Computed values

Ca2Rh4GaSn3 (P-4m2)
functional: r²SCAN
absorptive part of the interband relative permittivity at 0.5 eV: 90
absorptive part of the interband relative permittivity at 0.75 eV: 52
absorptive part of the interband relative permittivity at 1 eV: 34
absorptive part of the interband relative permittivity at 1.25 eV: 26
absorptive part of the interband relative permittivity at 1.5 eV: 21
absorptive part of the interband relative permittivity at 2 eV: 13

Al$_{2}$CO (P-4m2), +4.5% biaxial strain in the (001) plane
functional: r²SCAN
unit-cell edge length a: 3.420 Å
unit cell dimension c: 3.865 Å
ρ: 3.011 g/cm^3
avg. NN distance r$_{NN}$: 1.958 Å
shortest C nearest-neighbour distance: 1.953 Å
maximum first-shell bond length around carbon: 1.953 Å
experiment: unstrained Al2CO (wurtzite, P63mc): density = 3.09 g/cm³ (X-ray density)

Pr$_{5}$Sn$_{3}$ intermetallic (I4/mcm)
functional: Meep, on r2SCAN
contrast of the reticle's dense line/space pattern: 92.8 %
mask ΔBF between two pitches: 13.9 nm

LaMn$_{2}$Rh$_{3}$ intermetallic (P6/mmm)
functional: r²SCAN
abs. cross section per particle volume (small sphere in water, 400–700 nm): 15 μm²/μm³
abs. cross section per particle volume (small sphere in water, 700–1350 nm): 4.2 μm²/μm³

YSc$_{5}$Al$_{4}$ intermetallic (P4/mmm)
functional: r²SCAN
remark: metallic, and in good metals electrons carry most of the heat
Wiedemann–Franz estimate of the electron thermal conductivity in PBEsol at 300 K: 7.8 W/mK
K/G: 1.71
speed of longitudinal sound waves: 6.10 km/s
v$_{t}$: 3.50 km/s
mean sound velocity v$_{m}$: 3.89 km/s
Debye temperature θ$_{D}$: 418 K
amorphous limit of the lattice thermal conductivity: 0.95 W/mK

Pb$_{2}$SeS (P4/mmm), -1.5% biaxial strain in the (001) plane
functional: TPSS
average volume per atom: 27.3 Å3/atom

Sr$_{3}$OS$_{2}$ (P-3m1)
functional: GGA-PBEsol
m$_{e}$*: 0.43 m_0

TlAgPuBr6 (P-31c)
functional: r2SCAN+rVV10
electron effective mass m$_{e}$* along the c direction: 29 m_0

Ta2V2CN3 (Pmm2)
functional: MACE-MPA-0 (machine-learned potential)
lowest zone-center optical phonon frequency (negative if imaginary): 76.02 cm-1

HgCd2S2Se (R3m)
functional: vdW-DF-cx
remark: doubtful: the gap is so narrow that the bands may be inverted
directionally averaged hole effective mass (harmonic mean): 0.091 m_0

monoclinic ZrO$_{2}$, vacancy–Y defect pair ($\mathrm{V_{O}}$–$\mathrm{Y_{Zr}}$)
functional: HSE
remark: at or just beyond a band edge in HSE06
ε(2−/−) − E$_{v}$: 5.25 eV
E$_{c}$ − ε(2−/−): -0.04 eV

SrPdBi intermetallic (P-6m2)
functional: r2SCAN+rVV10
absorptive part of the interband relative permittivity at 0.5 eV: 6.2
absorptive part of the interband relative permittivity at 0.75 eV: 22
absorptive part of the interband relative permittivity at 1 eV: 13
absorptive part of the interband relative permittivity at 1.25 eV: 1.6
absorptive part of the interband relative permittivity at 1.5 eV: 0.38
absorptive part of the interband relative permittivity at 2 eV: 3.4